## Cd2 Hg2 Te5 Zn1 (I4̄m2, #119)
r2SCAN+rVV10 results
formation energy: -0.37 eV/atom